DFT results

r2SCAN run on PtV on amorphous ZrO2 (remark: a learned potential made the glass; this method failed a lab check: effective work function on HfO₂) finished: effective gate work function φ_m,eff = 4.302 eV